Computed values

Compound & Symmetry & Case & Theory & Remark & Result \\
\hline
SrMgTe$_{2}$ & P-3m1 & - & hybrid DFT (HSE06) & - & calculated direct band gap 2.93 eV \\
famatinite-type InGa$_{3}$P$_{4}$ & - & - & HSE06+D3 & - & heat of formation -0.44 eV per atom \\
SrAl$_{2}$O(BO$_{3}$)$_{2}$ & R32 & - & DFT (r2SCAN) & signs depend on the cell's orientation & piezoelectric coefficient d$_{11}$ 3.6 pC/N; piezoelectric coefficient d$_{14}$ -9.3 pC/N \\
C4H4N4O2Zn & P21/c & - & r2SCAN+rVV10 & - & average electron effective mass 6.90 m0 \\
HfTaPt$_{10}$ & C2/m & biaxial ε$_{∥}$ = -2%, (001) plane & hybrid DFT (HSE06) & - & calculated bandgap 0.00 eV \\
(100) CaNi$_{2}$Ga$_{2}$ surface & I4/mmm & film thickness 8.1 Å & DFT-PBEsol & - & D(E) averaged from about 0.2 eV below to about 0.2 eV above E$_{F}$ 0.574 states/eV per atom \\
K$_{3}$Ca$_{2}$F$_{7}$ & I4/mmm & - & r2SCAN+rVV10 & - & calculated density 2.60 g/cm^3; formation energy ΔE$_{cp}$ relative to the most competing phases 42 meV per atom; cohesive energy of the solid 4.70 eV per atom \\
MgAg$_{6}$Al & P4/mmm & - & DFT-PBEsol & without LO-TO splitting & maximum zone-center phonon frequency (no LO-TO splitting) 234 1/cm \\
Mg$_{8}$Pt$_{2}$Cu & Immm & - & DFT (r2SCAN) & - & N(E$_{F}$) 0.34 per eV per atom \\
Hf$_{3}$S$_{4}$Te$_{2}$ & C2/m & 2D sheet, 1-layer & SG4 & - & vacuum work function 4.90 eV \\
La$_{3}$Mg$_{3}$Pt$_{2}$Cu & P-62m & - & DFT (r2SCAN) & - & CIELAB lightness 82; CIELAB red-green coordinate a* -2; b* 14; CIELAB chroma 14 \\
CuPt-ordered Ga$_{2}$PAs & - & under 2 GPa pressure & GFN1-xTB (tight binding) & - & frequency of the lowest Γ-point optical mode (negative values denote imaginary frequencies) 55.78 1/cm \\
cuspidine (Ca$_{4}$Si$_{2}$O$_{7}$F$_{2}$) & - & N on the O site, Wyck. 4e, frac. coords [0.44, 0.23, 0.62] & r2SCAN with HSE06 band edges & further charges may be stable & no-phonon line energy for electron trapping by the defect in charge state 0 3.88 eV; reorganization energy for electron capture by the q = 0 defect 1.40 eV; mean phonon energy of the q → q − 1 electron-capture transition with q = 0 77 meV; lower limit on the Huang–Rhys factor for electron capture by a center of charge 0 18.2; emission peak energy for radiative electron capture in charge state 0 2.48 eV \\
CsKNiCl$_{5}$ & Imm2 & - & hybrid DFT (HSE06) & doubtful: the cell and its end members may not have kept one structure & mixing enthalpy with respect to I4mm K$_{2}$NiCl$_{5}$ and I4mm Cs$_{2}$NiCl$_{5}$ 9.068 meV per atom \\
Zr$_{3}$B$_{2}$ & P4/mbm & - & r2SCAN+SOC & - & heat of formation -0.49 eV per atom \\
zinc-blende AlAs & F-43m & at 600 K & DFT (r2SCAN) & - & cubic anharmonicity of the forces at classical thermal amplitudes as a percentage of the harmonic term 23; percentage contribution of four-phonon processes to the scattering of heat-carrying phonons 29; 100 × κ$_{C}$/(κ$_{P}$ + κ$_{C}$) 0.00 \\
Mg$_{2}$Pt$_{3}$O$_{8}$ & C2/m & - & DFT (r2SCAN) & - & dE_g/dP 12.5 meV/GPa; calculated band-gap deformation potential dE_g/d ln V -1.59 eV; calculated direct-gap volume deformation potential a$_{V}$ -1.14 eV; bulk modulus (K) 127 GPa \\
La$_{2}$GaTe & Cmcm & - & r2SCAN+rVV10 & - & shear modulus G 30.9 GPa; E-modulus 78.5 GPa; Poisson's ratio ν 0.27; calculated density 6.35 g/cm^3; bulk modulus (K) 56.7 GPa; A$_{U}$ 1.1 \\
Y$_{3}$ZnTe$_{2}$ & Immm & - & r2SCAN+rVV10 & - & average Bader charge of Y 1.62 e; average Bader charge of Zn -1.86 e; average Bader charge of Te -1.50 e \\
Mn6Ga2C & P4/mmm & - & DFT (r2SCAN) & - & number of 3d electrons per manganese atom in filled states 5.6; centroid of the occupied Mn 3d PDOS (E$_{F}$ = 0) -2.99 eV; number of 4s electrons per gallium atom in filled states 1.4; centroid of the occupied Ga 4s PDOS (E$_{F}$ = 0) -7.25 eV; number of 4p electrons per gallium atom in filled states 2.8; centroid of the occupied Ga 4p PDOS (E$_{F}$ = 0) -3.31 eV \\
Cr$_{3}$Si on a Si(111) substrate, with interfacial As & - & - & DFT (r2SCAN) & - & γ$_{int}$ 1.43 J m-2 \\
(130) BaZrSiO$_{5}$ surface & C2/c & 2 O termination above O, from the bulk band edges & hybrid DFT (HSE06) & - & surface ionization potential 7.20 eV \\
CaHe$_{2}$SnF$_{6}$ & Fm-3m & - & DFT (r2SCAN) & - & heat of formation -2.66 eV per atom \\
Ge$_{2}$As$_{2}$Se$_{5}$ & P-3m1 & N interstitial defect & the study of a defect (r2SCAN+rVV10, against HSE06's band edges) & - & formation energy of the defect with the Fermi level at mid-gap, under growth conditions that favour it 1.64 eV; interstitial formation energy at mid-gap (elemental reference) 0.61 eV \\
TiSi$_{5}$C$_{6}$ & P3m1 & - & HISS & - & calculated bandgap 1.95 eV \\
Zn2GeF6 & P-31m & electrons & HSE06+SOC & - & (PF/τ)_max (900 K, abs(S) ≥ 100 μV/K) 17 ×10¹⁰ W/(m K² s) \\
PbCu$_{2}$HgTe$_{4}$ & I-42m & - & r2SCAN+rVV10 & - & calculated density 7.10 g/cm^3; formation energy ΔE$_{cp}$ relative to the most competing phases 78 meV per atom; cohesive energy of the solid 2.88 eV per atom; electronic DOS g(E$_{F}$) 0.22 per eV per atom \\
(010) magnesium metaborate surface & Pbcn & - & DFT (r2SCAN) & - & surface energy 0.69 J m-2 \\
Au$_{2}$Ag$_{6}$Sb & Immm & - & DFT (LDA) & doubtful & D(E) averaged from about 0.2 eV below to about 0.2 eV above E$_{F}$ 0.263 states/eV per atom \\
LiInGe$_{2}$O$_{6}$ & C2/c & - & DFT (r2SCAN) & - & conduction-band density-of-states effective mass 0.35 m0; CB effective density of states at 300 K 5.3e+18 cm⁻³; energy distance from the lowest conduction band to the next 2.76 eV; hole effective mass 2.9 m0; DOS effective mass m*$_{DOS}$ (holes) 3.3 m0; N$_{v}$ at 300 K 1.5e+20 cm⁻³ \\
Li$_{2}$AgUSe$_{4}$ & P2/m & - & DFT (r2SCAN) & - & centroid of the occupied Se 4p PDOS (E$_{F}$ = 0) -2.51 eV \\
breyite (monocalcium silicate) & P-1 & conduction electrons & r2SCAN+SOC & - & thermopower S with 1e+18 carriers/cm³ at 600 K -495 uV/K; thermopower S with 1e+19 carriers/cm³ at 600 K -300 uV/K; thermopower S with 1e+20 carriers/cm³ at 600 K -126 uV/K \\